When the 121Sb Mössbauer parameters of La4SiSbSe2 (P2/m, #10) is calculated with r2SCAN+rVV10, the δ(Sb) relative to InSb is 1.12 mm/s, the electric quadrupole interaction parameter eQV_zz for antimony is -0.93 mm/s, the zz component of the Sb electric-field-gradient tensor in its principal axis system is 2.12 ×10²¹ V/m² and the electric field gradient asymmetry η at the antimony nucleus is 0.74.
We ran r2SCAN+rVV10 on the 121Sb Mössbauer parameters of Cs3LaSb2Te6 (C2/m, #12) and found that its δ(Sb) relative to InSb is -7.23 mm/s, its electric quadrupole interaction parameter eQV_zz for antimony is 0.82 mm/s, its zz component of the Sb electric-field-gradient tensor in its principal axis system is -1.87 ×10²¹ V/m² and its electric field gradient asymmetry η at the antimony nucleus is 0.01.